1. NaI2 (C2/c): r2SCAN+rVV10 volume of the conventional unit cell (Z = 4) 440.6 Å³, volume per atom 36.72 Å³
2. monoclinic Ga₂GeSn₃Y₄ (Cm, No. 8): MACE-MPA-0 (machine-learned potential) volume of the conventional unit cell 498.5 Å³, number of formula units Z 2, volume per atom 24.93 Å³